Computed values

Fe3Li4O16Sb2V3 in #1 | r²SCAN+U | magnetisation: 0.36 T
Mo4Na4O16Pu in #88 | r²SCAN+U | magnetisation: 0.12 T
Ag3I8Np in #166 | r²SCAN+rVV10 | magnetisation: 0.055 T
HfK3Np3S8 in #166 | r²SCAN+rVV10 | magnetisation: 0.34 T
RbSrOs2O8 in C2/m | DFT-r2SCAN | magnetisation: 0.052 T | spin polarisation at Fermi level: -100 %
MnNi5Te in #123 | DFT-r2SCAN | magnetisation: 0.77 T | spin polarisation at Fermi level: -21 %
F7LaRb3 in #8 | DFT-r2SCAN | magnetisation: 0.049 T | spin polarisation at Fermi level: -100 %
Al9Fe2 in #14 | DFT-r2SCAN | magnetisation: 0.062 T | spin polarisation at Fermi level: -18 %
Ba6PtZn2 in P21/c | DFT-r2SCAN | magnetisation: 0.002 T | spin polarisation at Fermi level: 12 %
Co2Hf3Mn in #123 | DFT-r2SCAN | magnetisation: 0.16 T | spin polarisation at Fermi level: 61 %
C12H24CuN10O8 in #2 | r²SCAN+rVV10 | magnetisation: 0.024 T
Ni4RhPt5 in P4/mmm | DFT-r2SCAN | magnetisation: 0.58 T | spin polarisation at Fermi level: -56 %
MgCu2-type BaRh2 | DFT-r2SCAN | magnetisation: 0.10 T | spin polarisation at Fermi level: -34 %
Br12Cs4Pb3Pu in #12 | r²SCAN+U | magnetisation: 0.085 T | spin polarisation at Fermi level: 63 %
AmFr2I6Na in #225 | r²SCAN+rVV10 | magnetisation: 0.15 T
AmO4SrV in #107 | r²SCAN+U | magnetisation: 1.02 T | spin polarisation at Fermi level: 100 %